At the r2SCAN+SOC level, the (100) facet of Mg₂LaPd₂ (I4/mmm) (film thickness 8.2 Å) shows an average DOS within approximately ±0.2 eV of the Fermi level of 0.447 states/eV per atom. According to r2SCAN+SOC, Zr₃ReAl₃Si₂ (P6̄2m) (uniaxially strained by +2% along [0001]) has an average DOS within approximately ±0.2 eV of the Fermi level of 0.508 states/eV per atom. According to OFR2, the (110) facet of CaY₂Ru (P4/mmm) (film thickness 12.0 Å) (remark: doubtful) has an average DOS within approximately ±0.2 eV of the Fermi level of 0.941 states/eV per atom. According to OFR2, Ta2AlCo5 (C222) has an average DOS within approximately ±0.2 eV of the Fermi level of 0.836 states/eV per atom, a spin polarization near the Fermi level of -37.07 % and a maximum spin magnetic moment on a single atom of 1.089 Bohr magnetons. According to r2SCAN, TaFeAgO₆ (P312) (constrained to the TaRuAgO₆ lattice) has an average DOS within approximately ±0.2 eV of the Fermi level of 0.362 states/eV per atom, a spin polarization near the Fermi level of 35.08 % and a maximum spin magnetic moment on a single atom of 2.649 Bohr magnetons. According to r2SCAN, CaLaAu₄ (Imm2) has an average DOS within approximately ±0.2 eV of the Fermi level of 0.537 states/eV per atom. According to r2SCAN, Y2MnNi4P3 (P-4m2) has an average DOS within approximately ±0.2 eV of the Fermi level of 0.506 states/eV per atom, a spin polarization near the Fermi level of 8.31 % and a maximum spin magnetic moment on a single atom of 3.654 Bohr magnetons. According to OFR2, Nb₆IrSn (Pm3̄) has an average DOS within approximately ±0.2 eV of the Fermi level of 1.124 states/eV per atom. According to LDA, WFe₂Pt (I4̄m2) has an average DOS within approximately ±0.2 eV of the Fermi level of 0.966 states/eV per atom, an avg. Fermi velocity vF of 3.011 10⁵ m/s, a spin polarization near the Fermi level of -10.66 %, a maximum spin magnetic moment on a single atom of 1.650 Bohr magnetons, a MAE (positive for easy axis) of 0.178 meV/atom and a K_MCA (> 0 for an easy axis) of 2.281 MJ/m³. At the PBEsol level, RhCu₂Al₄ (Cmmm) shows an average DOS within approximately ±0.2 eV of the Fermi level of 0.244 states/eV per atom. At the optB88-vdW level, La₂Cu₂Sn (Immm) shows an average DOS within approximately ±0.2 eV of the Fermi level of 0.789 states/eV per atom. At the PBEsol level, Ti₄AgAl₅ (P4/mmm) (uniaxially strained by +2.4% along [001]) shows an average DOS within approximately ±0.2 eV of the Fermi level of 0.742 states/eV per atom, an energy relative to the unstrained structure of 2.302 meV/atom and a uniaxial tensile stress (negative in compression) of 2.043 GPa.